Calculated properties

Al5Ni2IrRu (#25); PBEsol; conventional cell volume: 140.9 Å³; number of formula units Z: 1
Nowotny chimney-ladder Mn15Si26; B3LYP; unit cell volume: 2088 Å³; number of formula units Z: 4
MgZr4 (I4/m); r²SCAN; volume of the unit cell: 229.1 Å³; number of formula units Z: 2
In2ZnTi (#123); r²SCAN; unit cell volume: 74.18 Å³; number of atoms in the cell: 4; volume per atom: 18.54 Å³